crystal  space group  functional  result
monoclinic SnPbI$_{4}$  C2/m  rev-vdW-DF2  conventional cell volume (12 atoms) 499.4 Å³
orthorhombic AgK$_{3}$H$_{4}$  Imm2  PET-MAD-S 1.6 (machine-learned potential)  conventional cell volume (16 atoms) 307.3 Å³; volume per atom 19.21 Å³
hexagonal AlZnTi  P6$_{3}$/mmc  DFT (r2SCAN)  conventional cell volume (6 atoms) 91.79 Å³
hexagonal NbTa$_{2}$N$_{3}$  P$\bar{6}$  MACE-MPA-0 (machine-learned potential)  conventional cell volume 68.11 Å³; number of atoms in the cell 6
orthorhombic MoSSe  Pmmn  HSE06+D3  conventional cell volume (12 atoms) 227.3 Å³; volume per atom 18.94 Å³
orthorhombic FeCoLa$_{2}$Sr$_{2}$O$_{8}$  Amm2  DFT (r2SCAN)  conventional cell volume (28 atoms) 365.1 Å³
tetragonal PdPtFe$_{2}$  P4/mmm  MACE-MPA-0 (machine-learned potential)  conventional cell volume 56.26 Å³; number of atoms in the cell 4
Al2Se3  C2/c  DFT (PBEsol)  conventional cell volume (Z = 4) 419.6 Å³
tetragonal AgNb$_{4}$  I4/m  r2SCAN+SOC  conventional cell volume (Z = 2) 180.8 Å³
rhombohedral GaLaO$_{3}$  R$\bar{3}$c  r2SCAN+rVV10  conventional cell volume (hexagonal axes, Z = 6) 350.4 Å³
monoclinic Bi$_{3}$AsTe$_{2}$  C2/c  r2SCAN+rVV10  conventional cell volume 739.4 Å³; number of formula units Z 4
CaBeSi2P4  Pc  hybrid DFT (HSE06)  conventional cell volume (Z = 2) 337.6 Å³
monoclinic Y$_{3}$BO  C2/m  DFT (PBEsol)  conventional cell volume 386.2 Å³; number of atoms in the cell 20
hexagonal Pb$_{5}$Mg  P$\bar{6}$2m  PBEsol+SOC  conventional cell volume 172.4 Å³; number of atoms in the cell 6
Cs2Ge4O9  P63/m  DFT (r2SCAN)  conventional cell volume (Z = 2) 451.8 Å³
wurtzite AlP  P6$_{3}$mc  PET-MAD-S 1.6 (machine-learned potential)  conventional cell volume (4 atoms) 82.38 Å³; volume per atom 20.59 Å³
La3Au2  P4/mbm  HISS  conventional cell volume (Z = 2) 299.0 Å³
trigonal InAuBaAs$_{2}$  P3m1  rev-vdW-DF2  conventional cell volume 140.1 Å³; number of atoms in the cell 5
rhombohedral ZnSiPAs  R3m  PET-OMat-S (machine-learned potential)  conventional cell volume (hexagonal axes, Z = 3) 252.1 Å³
monoclinic Al$_{3}$ScZn$_{2}$O$_{8}$  Cm  DFT (r2SCAN)  conventional cell volume 286.9 Å³; number of formula units Z 2
monoclinic V$_{4}$Cu$_{2}$O$_{11}$  C2/m  SevenNet-0+D3(BJ) (machine-learned potential)  conventional cell volume (34 atoms) 379.6 Å³
hexagonal GaScMg  P6$_{3}$/mmc  DFT (r2SCAN)  conventional cell volume 115.1 Å³; number of formula units Z 2
HfScIr2  Pm-3m  r2SCAN+rVV10  conventional cell volume (16 atoms) 271.2 Å³
trigonal Sn$_{8}$Pt$_{7}$Ni  P$\bar{3}$m1  DFT (r2SCAN)  conventional cell volume (16 atoms) 318.7 Å³; volume per atom 19.92 Å³
La2RuSn2  C2/m  DFT (r2SCAN)  conventional cell volume 545.2 Å³; number of formula units Z 4; volume per atom 27.26 Å³
tetragonal CoMoTiHf  P4mm  optB88-vdW  conventional cell volume 63.00 Å³; number of formula units Z 1
cubic ZnAgPdSc  F$\bar{4}$3m  MACE-MPA-0 (machine-learned potential)  conventional cell volume (16 atoms) 274.7 Å³
orthorhombic Cu$_{5}$Pd$_{5}$Y$_{2}$  Pmmm  DFT (r2SCAN)  conventional cell volume 192.6 Å³; number of atoms in the cell 12
ScZr2O5Br  Pmn21  r2SCAN+D4  conventional cell volume 255.8 Å³; number of formula units Z 2; volume per atom 14.21 Å³
chalcopyrite AlAgTe$_{2}$  -  DFT (PBE)  conventional cell volume 502.7 Å³; number of formula units Z 4
SbF3  Ama2  BLYP  conventional cell volume (16 atoms) 312.2 Å³; volume per atom 19.51 Å³
YTiRu2  P4/mmm  DFT (r2SCAN)  conventional cell volume 67.36 Å³; number of formula units Z 1